{"compound": "CaGe4O9", "space_group": "C2", "method": "DFT (r2SCAN)", "remark": "signs depend on the cell's orientation", "ionic contribution to the clamped EO tensor element r22 [pm/V]": -2.92, "ionic contribution to the clamped EO tensor element r61 [pm/V]": -1.80, "ionic contribution to the clamped EO tensor element r41 [pm/V]": 0.76, "ionic contribution to the clamped EO tensor element r32 [pm/V]": -0.99, "ionic contribution to the clamped EO tensor element r12 [pm/V]": -0.52, "ionic contribution to the clamped EO tensor element r63 [pm/V]": -0.47}
{"compound": "CoIrPt", "space_group": "I4mm", "method": "DFT (r2SCAN)", "formation energy [eV per atom]": 0.0}